DFT results

1. monoclinic Ag2Ni(BO3)2 (space group #12): r2SCAN+U shifted to the HSE06 gap refractive index at long wavelengths 2.77, electronic permittivity 7.65, refractive index at 589 nm 2.59, birefringence at long wavelengths 1.497, birefringence at 589 nm 1.488, onset of direct absorption at 1 per μm 1.43 eV